At the AMSET without the carriers' screening of phonons (r2SCAN's bands fitted to HSE06's, with spin-orbit coupling) level, ZnBeGe2N4 [I-4] shows a relative contribution of polar optical phonons to electron scattering in the pure crystal at 900 K of 97 %, an AMSET n-type PF_best/PF_worst at 900 K and the optimal doping for the best axis of 1.0, an AMSET power factor at 900 K and optimal electron doping along the most favourable axis of 5.0 μW/(cm K²), an AMSET n-type conductivity at 900 K for n = 10¹⁹ cm⁻³ of 58 S/cm and an electron mobility at n = 10¹⁹ cm⁻³ and 900 K (AMSET) of 36 cm²/(V s).